Simulation summary

According to DFT-r2SCAN, triclinic Ca$_2$P$_2$O$_7$·2H$_2$O (P-1) has a square root of the per-axis mean-square displacement (MSD) of Ca at 0 K of 0.049 Å, a square root of the per-axis mean-square displacement (MSD) of H at 0 K of 0.136 Å, a square root of the per-axis mean-square displacement (MSD) of P at 0 K of 0.042 Å and a square root of the per-axis mean-square displacement (MSD) of O at 0 K of 0.063 Å.
According to r2SCAN+rVV10, cubic ordered In$_{0.25}$Ga$_{0.75}$Sb (P-43m) has a square root of the per-axis mean-square displacement (MSD) of In at 0 K of 0.042 Å, a square root of the per-axis mean-square displacement (MSD) of Ga at 0 K of 0.046 Å and a square root of the per-axis mean-square displacement (MSD) of Sb at 0 K of 0.039 Å.
At the r2SCAN+rVV10 level, monoclinic Ca$_6$S$_5$ (C2/m) shows a square root of the per-axis mean-square displacement (MSD) of Ca at 0 K of 0.051 Å and a square root of the per-axis mean-square displacement (MSD) of S at 0 K of 0.052 Å.
According to DFT-r2SCAN, RhAs (Pnma) has a square root of the per-axis mean-square displacement (MSD) of Rh at 0 K of 0.037 Å and a square root of the per-axis mean-square displacement (MSD) of As at 0 K of 0.037 Å.
At the DFT-r2SCAN level, monoclinic BaTe$_3$O$_7$ (P2$_1$/c) shows a square root of the per-axis mean-square displacement (MSD) of Ba at 0 K of 0.043 Å, a square root of the per-axis mean-square displacement (MSD) of Te at 0 K of 0.036 Å and a square root of the per-axis mean-square displacement (MSD) of O at 0 K of 0.064 Å.
According to r2SCAN+rVV10, tetragonal Rb$_4$SiTe$_4$ (P4$_2$/nmc) has a square root of the per-axis mean-square displacement (MSD) of Rb at 0 K of 0.058 Å, a square root of the per-axis mean-square displacement (MSD) of Si at 0 K of 0.053 Å and a square root of the per-axis mean-square displacement (MSD) of Te at 0 K of 0.049 Å.
At the DFT-r2SCAN level, L10 MnPd (P4/mmm) shows a square root of the per-axis mean-square displacement (MSD) of Mn at 0 K of 0.042 Å and a square root of the per-axis mean-square displacement (MSD) of Pd at 0 K of 0.035 Å.
At the DFT-r2SCAN level, orthorhombic Ca$_2$ZnHfS$_5$ (Cmc2$_1$) shows a square root of the per-axis mean-square displacement (MSD) of Ca at 0 K of 0.056 Å, a square root of the per-axis mean-square displacement (MSD) of Zn at 0 K of 0.050 Å, a square root of the per-axis mean-square displacement (MSD) of Hf at 0 K of 0.035 Å and a square root of the per-axis mean-square displacement (MSD) of S at 0 K of 0.051 Å.
According to DFT-r2SCAN, alpha-Si3N4 (P31c) has a square root of the per-axis mean-square displacement (MSD) of Si at 0 K of 0.038 Å and a square root of the per-axis mean-square displacement (MSD) of N at 0 K of 0.048 Å.
According to r2SCAN+rVV10, Rb2AgVSe4 (Fddd) has a square root of the per-axis mean-square displacement (MSD) of Rb at 0 K of 0.058 Å, a square root of the per-axis mean-square displacement (MSD) of Ag at 0 K of 0.052 Å, a square root of the per-axis mean-square displacement (MSD) of V at 0 K of 0.044 Å and a square root of the per-axis mean-square displacement (MSD) of Se at 0 K of 0.050 Å.
At the DFT-r2SCAN level, triclinic Ca$_5$Ge$_3$O$_{11}$ (P-1) shows a square root of the per-axis mean-square displacement (MSD) of Ca at 0 K of 0.049 Å, a square root of the per-axis mean-square displacement (MSD) of Ge at 0 K of 0.036 Å and a square root of the per-axis mean-square displacement (MSD) of O at 0 K of 0.060 Å.